Calculated properties

| compound | space group | system | functional | remark | result | expt. |
|---|---|---|---|---|---|---|
| Sr7Ag2Al6F34 | C2/m | - | DFT-r2SCAN | - | formation energy from the elements -3.83 eV per atom | - |
| Fe2SnTi | P4/mmm | - | DFT-r2SCAN | - | L* value 78; a* (CIELAB colour) 2; yellowness (b*) 8; colour coordinate C* (CIELAB) 8 | - |
| Sc3TaRh12 | P4/mmm | - | DFT-r2SCAN | - | 3d orbital population per Sc atom (occupied states) 1.8; occupied Sc 3d band centre relative to E_F -2.51 eV; 5d orbital population per Ta atom (occupied states) 3.7; occupied Ta 5d band centre relative to E_F -3.33 eV; 4d orbital population per Rh atom (occupied states) 8.3; occupied Rh 4d band centre relative to E_F -2.63 eV | - |
| Sr2MgSb2 | Cmc21 | - | r2SCAN+rVV10 | - | atomic volume 33.7 A^3/atom | - |
| CuPt4Sb3Sr2 | P-4m2 | - | DFT-r2SCAN | - | imaginary dielectric function ε_2 (interband only) at 0.5 eV 41; imaginary dielectric function ε_2 (interband only) at 0.75 eV 24; imaginary dielectric function ε_2 (interband only) at 1 eV 16; imaginary dielectric function ε_2 (interband only) at 1.25 eV 16; imaginary dielectric function ε_2 (interband only) at 1.5 eV 16; imaginary dielectric function ε_2 (interband only) at 2 eV 12 | - |
| Ca4RhSn3 | Pmm2 | - | SevenNet-l3i5 (machine-learned potential) | - | lowest optical phonon frequency at Γ (imaginary shown as negative) 32.49 cm-1 | - |
| B2F8V | C2/m | - | r2SCAN+U+rVV10 | - | root-mean-square displacement of V along one axis at 298 K 0.133 Å; root-mean-square displacement of B along one axis at 298 K 0.131 Å; root-mean-square displacement of F along one axis at 298 K 0.152 Å | - |
| MgAl2Cl8 | C2/c | electrons | r2SCAN with spin–orbit coupling | - | Seebeck coefficient at 300 K and a carrier concentration of 1e+18 cm⁻³ -397 μV/K; Seebeck coefficient at 300 K and a carrier concentration of 1e+19 cm⁻³ -207 μV/K; Seebeck coefficient at 300 K and a carrier concentration of 1e+20 cm⁻³ -66 μV/K | - |
| AlTaZr2 | P4/mmm | - | DFT-r2SCAN | - | imaginary dielectric function ε_2 (interband only) at 0.5 eV 46; imaginary dielectric function ε_2 (interband only) at 0.75 eV 32; imaginary dielectric function ε_2 (interband only) at 1 eV 27; imaginary dielectric function ε_2 (interband only) at 1.25 eV 21; imaginary dielectric function ε_2 (interband only) at 1.5 eV 22; imaginary dielectric function ε_2 (interband only) at 2 eV 19 | - |
| Ca2Pt2Si | Fdd2 | - | DFT-r2SCAN | - | 44 component of the elastic stiffness tensor in Voigt notation 27.2 GPa; 55 component of the elastic stiffness tensor in Voigt notation 49.4 GPa; 66 component of the elastic stiffness tensor in Voigt notation 45.3 GPa | - |
| Co2Mo3Ni | P-6m2 | at the lattice parameters of Mo3Ru2Ni | DFT-r2SCAN | - | DOS within ~0.2 eV of E_F 1.066 states/eV per atom; spin polarization near the Fermi level -10.84 %; elastic stiffness coefficient c11 110.8 GPa; elastic stiffness coefficient c12 266.3 GPa; elastic stiffness coefficient c13 77.14 GPa; elastic stiffness coefficient c33 -47.61 GPa | - |
| La2(SeO4)3 | C2/c | - | DFT-r2SCAN | - | m_h at 11° to the (001) plane normal 7.9 m0; effective hole mass along a direction 11° from the a axis 14 m0; m_h* along b 38 m0 | - |
| hexagonal GeMn3 | P6_3/mmc | ε_[0001] = -2.25%, uniaxial | DFT-r2SCAN | - | unit cell dimension a 5.474 Å; cell length c 4.285 Å; ρ_calc 7.093 g cm⁻³; ⟨d_NN⟩ 2.649 Å; smallest first-neighbour distance of manganese 2.649 Å; longest Mn–X distance (X = first-shell neighbor) 2.774 Å | unstrained GeMn3 (D0_19, P63/mmc): a = 5.347 Å (composition Mn3.4Ge) |
| Ga2PdTm | Cmcm | - | DFT-r2SCAN | - | R(450 nm) 49 %; R(550 nm) 53 %; R(633 nm) 54 %; R(650 nm) 55 % | - |
| orthorhombic Li2PdO2 | Immm | Tm substituting for Pd | r2SCAN with HSE06 band edges | further charges may be stable | zero-phonon energy for hole capture at a centre of charge 0 2.11 eV; reorganization energy for hole capture by the q = 0 defect 0.82 eV; ⟨ħω⟩ (h⁺ capture, initial q = 0) 61 meV; classical barrier ΔE_b for non-radiative hole capture in the 0 charge state 0.51 eV; emission peak energy for radiative hole capture in charge state 0 1.29 eV; spectral width of the emission at T = 300 K (h⁺ capture, initial q = 0) 0.58 eV | - |
| Hf4O32RuSr23 | Cmmm | - | DFT-r2SCAN | - | ρ_calc 5.43 g cm⁻³; formation energy with respect to competing phases 76 meV atom⁻¹; cohesive energy (E_coh) 5.80 eV per atom | - |
| CrCuPd6 | P4/mmm | - | DFT-r2SCAN | - | 3d orbital population per Cr atom (occupied states) 4.8; occupied Cr 3d band centre relative to E_F -1.85 eV; 4d orbital population per Pd atom (occupied states) 9.3; occupied Pd 4d band centre relative to E_F -2.73 eV; 3d orbital population per Cu atom (occupied states) 9.8; occupied Cu 3d band centre relative to E_F -1.98 eV | - |
| C12H13N2O8V | P-1 | - | r2SCAN with spin–orbit coupling | - | spin splitting of the valence band 0.00 meV; valence-band linear Rashba/Dresselhaus spin-splitting coefficient 0.00 eV Å; energy separation of the spin-split conduction bands 0.00 meV; spin-splitting coefficient α_CB 0.00 eV Å | - |
| RbNaSb2O4 | C2 | - | DFT-r2SCAN | - | atomic volume 20.4 A^3/atom | - |
| HfSiO4 | I41/amd | interstitial Al, in the growth that favours it most | r2SCAN with HSE06 band edges | - | formation energy at the VBM for charge state +3 -8.23 eV; formation energy at the VBM for charge state +2 -2.63 eV; formation energy at the VBM for charge state 0 7.66 eV | - |
| amorphous Si0.56Al0.36Mg0.08O1.74 | - | - | r2SCAN+rVV10 | a learned potential made the glass; this method failed its lab check; its conductivities tend to be low | harmonic Allen-Feldman heat conductivity at 300 K 1.01 W/(m·K); thermal diffusivity κ/(ρc) at 300 K 0.514 mm²/s | - |
| BaCaO7V2(1 0 1) slab | Pnma | top layer a half-occupied layer of O, then O, VO, O, BaVO2, a half-occupied layer of O and O, from the bulk band edges | DFT-r2SCAN | - | conduction band minimum below the vacuum level 4.85 eV | - |
| K2Sb4O11 | C2/m | - | DFT-r2SCAN | - | ρ_calc 4.64 g cm⁻³; formation energy with respect to competing phases 0 meV atom⁻¹; cohesive energy (E_coh) 4.20 eV per atom | - |
| Ag2Au7In2 | C2/m | ε_[001] = -0.5%, uniaxial | DFT-r2SCAN | - | unit cell dimension a 9.268 Å; lattice parameter b 9.817 Å; cell length c 5.317 Å; ρ_calc 14.27 g cm⁻³; ⟨d_NN⟩ 2.774 Å; smallest first-neighbour distance of gold 2.734 Å | - |